DFT results

BaHAsO4·H2O in Pbca, no. 61 / r2SCAN / NN H–O separation: 0.98 angstrom / NN As–O separation: 1.67 angstrom / NN Ba–O separation: 2.72 angstrom
Y2FeCo intermetallic in R3m, no. 160 / r2SCAN+rVV10 / NN Fe–Co separation: 2.22 angstrom / NN Y–Co separation: 2.91 angstrom / NN Y–Fe separation: 2.91 angstrom
KCo2ScCl8 in C2/m / r2SCAN+U+rVV10 / NN Co–Cl separation: 2.20 angstrom / NN Sc–Cl separation: 2.46 angstrom / NN K–Cl separation: 3.17 angstrom
lithium calcium niobium fluoride Li2CaNbF8 in I-4, no. 82 / r2SCAN / NN Li–F separation: 1.88 angstrom / NN Nb–F separation: 2.09 angstrom / NN Ca–F separation: 2.31 angstrom
SrLaCu10 intermetallic in Pmmm, no. 47 / r2SCAN / smallest copper–copper separation d_min: 2.50 angstrom / NN La–Cu separation: 2.98 angstrom / NN Sr–Cu separation: 3.00 angstrom
Ca2Rh2Al in Immm / r2SCAN / NN Rh–Al separation: 2.47 angstrom / NN Ca–Rh separation: 3.01 angstrom
PtBi2 intermetallic in P31m, no. 157 / r2SCAN+rVV10 / NN Pt–Bi separation: 2.74 angstrom
rubidium nickel neptunium sulfide RbNiNpS4 in P21/m, no. 11 / r2SCAN / NN Ni–S separation: 2.16 angstrom / NN Np–S separation: 2.60 angstrom / NN Rb–S separation: 3.26 angstrom
lead zirconium titanium oxide Pb3ZrTi2O9 in Pmm2, no. 25 / r2SCAN / NN Ti–O separation: 1.74 angstrom / NN Zr–O separation: 1.95 angstrom / NN Pb–O separation: 2.47 angstrom
Y2Ru5SiB2 in P4/mbm, no. 127 / r2SCAN / NN Ru–B separation: 2.25 angstrom / NN Ru–Si separation: 2.60 angstrom / NN Y–B separation: 2.69 angstrom